| Crystal | Symmetry | Method | Result |
|---|---|---|---|
| Ru2GaAl | P4/mmm | DFT (r2SCAN) | plasma frequency 7.23 eV; rms Fermi velocity 5.65 ×10⁵ m/s; resistivity times mean free path 6.01 ×10⁻¹⁶ Ω m²; lowest plasma frequency 7.02 eV; highest plasma frequency 7.33 eV; resistivity times mean free path along best axis 5.98 ×10⁻¹⁶ Ω m² |
| Sc3Mg4Pd4 | Immm | DFT (r2SCAN) | plasma frequency 4.03 eV; rms Fermi velocity 4.71 ×10⁵ m/s; resistivity times mean free path 15.5 ×10⁻¹⁶ Ω m²; lowest plasma frequency 3.90 eV; highest plasma frequency 4.26 eV; resistivity times mean free path along best axis 13.7 ×10⁻¹⁶ Ω m² |
| β-Mn-type Pd3Ag2S | - | DFT (r2SCAN) | plasma frequency 1.74 eV; rms Fermi velocity 2.21 ×10⁵ m/s; resistivity times mean free path 40.7 ×10⁻¹⁶ Ω m² |
| V3ICl7 | P3m1 | r2SCAN+U+rVV10 | plasma frequency 0.47 eV; rms Fermi velocity 0.90 ×10⁵ m/s; resistivity times mean free path 216 ×10⁻¹⁶ Ω m²; lowest plasma frequency 0.02 eV; highest plasma frequency 0.57 eV; resistivity times mean free path along best axis 144 ×10⁻¹⁶ Ω m² |
| Sr3MgIn2 | P4/mmm | DFT (r2SCAN) | plasma frequency 4.62 eV; rms Fermi velocity 6.72 ×10⁵ m/s; resistivity times mean free path 16.4 ×10⁻¹⁶ Ω m²; lowest plasma frequency 4.37 eV; highest plasma frequency 4.74 eV; resistivity times mean free path along best axis 15.7 ×10⁻¹⁶ Ω m² |
| La3Ga3Al8 | Immm | DFT (r2SCAN) | plasma frequency 3.99 eV; rms Fermi velocity 6.68 ×10⁵ m/s; resistivity times mean free path 22.2 ×10⁻¹⁶ Ω m²; lowest plasma frequency 3.59 eV; highest plasma frequency 4.24 eV; resistivity times mean free path along best axis 20.2 ×10⁻¹⁶ Ω m² |
| V3Cr2Ga2 | C2/m | DFT (r2SCAN) | plasma frequency 1.85 eV; rms Fermi velocity 1.65 ×10⁵ m/s; resistivity times mean free path 26.5 ×10⁻¹⁶ Ω m²; lowest plasma frequency 1.17 eV; highest plasma frequency 2.42 eV; resistivity times mean free path along best axis 16.0 ×10⁻¹⁶ Ω m² |
| MgAg4Zn5 | P4/mmm | DFT (r2SCAN) | plasma frequency 7.73 eV; rms Fermi velocity 12.5 ×10⁵ m/s; resistivity times mean free path 10.7 ×10⁻¹⁶ Ω m²; lowest plasma frequency 7.56 eV; highest plasma frequency 7.81 eV; resistivity times mean free path along best axis 10.4 ×10⁻¹⁶ Ω m² |
| Ti2CuZn3 | Fmmm | DFT (r2SCAN) | plasma frequency 3.47 eV; rms Fermi velocity 3.96 ×10⁵ m/s; resistivity times mean free path 17.4 ×10⁻¹⁶ Ω m²; lowest plasma frequency 2.41 eV; highest plasma frequency 4.84 eV; resistivity times mean free path along best axis 9.58 ×10⁻¹⁶ Ω m² |
| Y4SiAsS2 | P2/m | DFT (r2SCAN) | plasma frequency 3.88 eV; rms Fermi velocity 7.85 ×10⁵ m/s; resistivity times mean free path 25.7 ×10⁻¹⁶ Ω m²; lowest plasma frequency 3.85 eV; highest plasma frequency 3.91 eV; resistivity times mean free path along best axis 25.0 ×10⁻¹⁶ Ω m² |
| LaPd2Au | Pmma | DFT (r2SCAN) | plasma frequency 3.27 eV; rms Fermi velocity 5.62 ×10⁵ m/s; resistivity times mean free path 27.3 ×10⁻¹⁶ Ω m²; lowest plasma frequency 3.19 eV; highest plasma frequency 3.38 eV; resistivity times mean free path along best axis 26.5 ×10⁻¹⁶ Ω m² |
| Na6PtGe2 | R-3m | DFT (r2SCAN) | plasma frequency 2.29 eV; rms Fermi velocity 5.00 ×10⁵ m/s; resistivity times mean free path 47.4 ×10⁻¹⁶ Ω m²; lowest plasma frequency 1.36 eV; highest plasma frequency 2.63 eV; resistivity times mean free path along best axis 35.8 ×10⁻¹⁶ Ω m² |
| SmFe2Ge2 | I4/mmm | DFT (r2SCAN) | plasma frequency 3.88 eV; rms Fermi velocity 5.46 ×10⁵ m/s; resistivity times mean free path 19.9 ×10⁻¹⁶ Ω m²; lowest plasma frequency 3.70 eV; highest plasma frequency 4.23 eV; resistivity times mean free path along best axis 19.4 ×10⁻¹⁶ Ω m² |
| Hf2Zr3Ni2 | C2/m | DFT (r2SCAN) | plasma frequency 2.67 eV; rms Fermi velocity 2.36 ×10⁵ m/s; resistivity times mean free path 17.4 ×10⁻¹⁶ Ω m²; lowest plasma frequency 2.38 eV; highest plasma frequency 2.98 eV; resistivity times mean free path along best axis 15.2 ×10⁻¹⁶ Ω m² |
| Ti12Zn3Ga | P4/mmm | DFT (r2SCAN) | plasma frequency 2.44 eV; rms Fermi velocity 2.09 ×10⁵ m/s; resistivity times mean free path 18.8 ×10⁻¹⁶ Ω m²; lowest plasma frequency 2.31 eV; highest plasma frequency 2.69 eV; resistivity times mean free path along best axis 16.9 ×10⁻¹⁶ Ω m² |
| Rh2ZnIn2 | Immm | DFT (r2SCAN) | plasma frequency 5.83 eV; rms Fermi velocity 8.52 ×10⁵ m/s; resistivity times mean free path 12.8 ×10⁻¹⁶ Ω m²; lowest plasma frequency 4.20 eV; highest plasma frequency 6.70 eV; resistivity times mean free path along best axis 10.3 ×10⁻¹⁶ Ω m² |